{"compound": "VCrO3", "space_group": "#161", "method": "Boltzmann equation in r2SCAN+U", "coherence fraction κ_C/κ_L at 300 K (r2SCAN+U, BTE) [%]": 1.00, "r2SCAN+U BTE mode-averaged phonon linewidth normalized by frequency at 300 K [%]": 0.74}
{"compound": "Li5Cr2V3O10", "space_group": "P-1", "method": "Boltzmann equation in r2SCAN+U", "coherence fraction κ_C/κ_L at 300 K (r2SCAN+U, BTE) [%]": 6.16, "r2SCAN+U BTE mode-averaged phonon linewidth normalized by frequency at 300 K [%]": 1.61}
{"compound": "VZn2O4", "space_group": "#74", "method": "Boltzmann equation in r2SCAN+U", "coherence fraction κ_C/κ_L at 300 K (r2SCAN+U, BTE) [%]": 10.00, "r2SCAN+U BTE mode-averaged phonon linewidth normalized by frequency at 300 K [%]": 3.60}